DFT results

1. SeO2 [I41/amd]: r2SCAN+D3(BJ) volume of the unit cell 153.5 Å³, number of atoms in the cell 12, volume per atom 12.79 Å³
2. KCNTe [Pbcm, #57]: PET-OMAD-S (machine-learned potential) unit-cell volume 402.8 Å³, number of atoms in the cell 16
3. aragonite CaCO3 [Pnma]: HSEsol unit-cell volume (Z = 4) 219.2 Å³, volume per atom 10.96 Å³
4. AlBN2 [Pm, #6]: rev-vdW-DF2 conventional cell volume (4 atoms) 38.11 Å³
5. YbBaPI [R3m, #160]: MACE-MPA-0+D3(BJ) (machine-learned potential) unit cell volume (hexagonal axes) 398.7 Å³, number of atoms in the cell 12, volume per atom 33.23 Å³
6. SnAg3 [P6_3/mmc, #194]: GGA-PBEsol cell volume (8 atoms) 144.2 Å³
7. GeS2 [Ibam]: r2SCAN+rVV10 cell volume (12 atoms) 308.7 Å³, volume per atom 25.73 Å³
8. LuSc2Ni4Sb3 [P3m1]: GGA-PBE unit-cell volume (10 atoms) 182.5 Å³, volume per atom 18.25 Å³
9. PtZrSi [Pnma, #62]: LDA cell volume (Z = 4) 190.3 Å³
10. FeRh4AuGa2 [P4/mmm]: GGA-PBEsol unit cell volume 110.7 Å³, number of atoms in the cell 8
11. InFe2Ti [P4/mmm, #123]: r²SCAN (remark: doubtful: it relaxed to a cell whose proportions differ from the given one's by over 8%) volume of the unit cell (4 atoms) 60.97 Å³
12. ZnCd5S2Te4 [P3m1, #156]: PET-MAD-S 1.6 (machine-learned potential) volume of the conventional unit cell (12 atoms) 367.2 Å³
13. antifluorite potassium oxide: LAK unit cell volume 258.8 Å³, number of atoms in the cell 12
14. AuLiO2 [C2/m, #12]: r2SCAN+rVV10 cell volume 88.16 Å³, number of atoms in the cell 8
15. AlInZn3O6 [R3m, #160]: LDA unit cell volume (hexagonal axes) 369.6 Å³, number of atoms in the cell 33
16. AuWTi [P-3m1, #164]: vdW-DF-cx volume of the unit cell (6 atoms) 95.92 Å³, volume per atom 15.99 Å³
17. ZnSnO3 (zinc metastannate) [Cm, #8]: GGA-PBE unit cell volume (Z = 4) 263.2 Å³
18. Cu2GeS4 [I-42m, #121]: GGA-PBEsol volume of the unit cell 260.7 Å³, number of formula units Z 2
19. Sn3TiSc2Na2O12 [R3, #146]: GGA-PBEsol conventional cell volume (hexagonal axes) 706.9 Å³, number of formula units Z 3, volume per atom 11.78 Å³
20. TiCoSi4 [Amm2]: GGA-PBE cell volume V (Z = 2) 158.6 Å³
21. GaMn3O6 [Ia-3, #206]: r2SCAN+U unit cell volume (Z = 8) 830.4 Å³, volume per atom 10.38 Å³
22. Mn4BeSe2Te3 [Cm, #8]: HSE (remark: not the ground state) cell volume (Z = 2) 558.4 Å³
23. β-Si3N4 [P63/m]: AM05 conventional cell volume (14 atoms) 147.4 Å³
24. OsGaIn [I4mm]: PET-OMat-S (machine-learned potential) volume of the unit cell 101.3 Å³, number of atoms in the cell 6, volume per atom 16.89 Å³